Computed values

pyrochlore Sn2La2O7, wavelength: 213, thickness: 1200, diameter: 40, bias: 3, gap: HSE06, bands: semilocal | HSE06, with r2SCAN's spin-orbit correction | computed absorber energy bandgap (Eg) in the photodiode: 4.47 eV
PtNiFe [Amm2] | DFT-r2SCAN | mean atoms-in-molecules (AIM) basin volume for Fe: 10.0 Å3 | mean atoms-in-molecules (AIM) basin volume for Ni: 10.9 Å3 | mean atoms-in-molecules (AIM) basin volume for Pt: 17.5 Å3
Bi2Rb2CsCl9 [P-3m1] | r2SCAN+rVV10 | V/N: 32.2 Å³ per atom
Tb2BaS4 [Pnma], Tb-site Mg (Mg_{Tb}), Wyckoff site 4c, atomic coordinates 0.07, 0.25, 0.39 | r2SCAN+rVV10 with HSE06 band edges (remark: further charges may be stable; 4f levels left out) | (+/-) charge transition level above the VBM: 0.47 eV | (+/-) charge transition level below the CBM: 2.11 eV